At the r²SCAN+rVV10 level, ordered Ge0.75Si0.25Te in Pmn21 shows a me* (DOS) of 0.42 m₀, a Nc at 300 K of 6.8e+18 cm⁻³, a CB1–CB2 separation of 0.00 eV, an effective mass of a hole (m*h) of 0.068 m₀, a valence band DOS mass of 0.41 m₀ and a valence band effective density of states Nv at 300 K of 6.5e+18 cm⁻³.
At the r²SCAN+rVV10 level, Cs3CeDy3Se8 in R-3m shows a me* (DOS) of 27 m₀, a Nc at 300 K of 3.4e+21 cm⁻³, a CB1–CB2 separation of 0.17 eV, an effective mass of a hole (m*h) of 1.1 m₀, a valence band DOS mass of 2.3 m₀ and a valence band effective density of states Nv at 300 K of 8.8e+19 cm⁻³.
At the r²SCAN+rVV10 level, Na2LiNpI6 in R3 shows a me* (DOS) of 20 m₀, a Nc at 300 K of 2.3e+21 cm⁻³, an energy offset of the next same-spin conduction band of 0.06 eV, an energy of the opposite-spin conduction band minimum above the CBM of 0.81 eV, an effective mass of a hole (m*h) of 4.9 m₀ and a valence band DOS mass of 2.9 m₀.
According to r²SCAN+rVV10, Na2TiCl6 in R-3 has a me* (DOS) of 17 m₀, a Nc at 300 K of 1.7e+21 cm⁻³, a CB1–CB2 separation of 0.00 eV, an effective mass of a hole (m*h) of 1.6 m₀, a valence band DOS mass of 1.8 m₀ and a valence band effective density of states Nv at 300 K of 6.3e+19 cm⁻³.
According to r²SCAN+rVV10, K2LaSmSe4 in P2/m has a me* (DOS) of 0.87 m₀, a Nc at 300 K of 2e+19 cm⁻³, a CB1–CB2 separation of 0.05 eV, an effective mass of a hole (m*h) of 0.92 m₀, a valence band DOS mass of 1.5 m₀ and a valence band effective density of states Nv at 300 K of 4.5e+19 cm⁻³.
At the r²SCAN+rVV10 level, KPuTe4 in P4/nbm shows a me* (DOS) of 5.8 m₀, a Nc at 300 K of 3.5e+20 cm⁻³, an energy offset of the next same-spin conduction band of 0.00 eV, an effective mass of a hole (m*h) of 4.1 m₀, a valence band DOS mass of 5.2 m₀ and a valence band effective density of states Nv at 300 K of 3e+20 cm⁻³.
At the r²SCAN+rVV10 level, LiTl2AgS4 in I-4 shows a me* (DOS) of 0.15 m₀, a Nc at 300 K of 1.4e+18 cm⁻³, a CB1–CB2 separation of 1.84 eV, an effective mass of a hole (m*h) of 0.99 m₀, a valence band DOS mass of 2.2 m₀ and a valence band effective density of states Nv at 300 K of 8.4e+19 cm⁻³.
According to r²SCAN+rVV10, C13H14N6O2 in P-1 has a me* (DOS) of 4.7 m₀, a Nc at 300 K of 2.5e+20 cm⁻³, a CB1–CB2 separation of 0.08 eV, an effective mass of a hole (m*h) of 11 m₀, a valence band DOS mass of 8.6 m₀ and a valence band effective density of states Nv at 300 K of 6.4e+20 cm⁻³.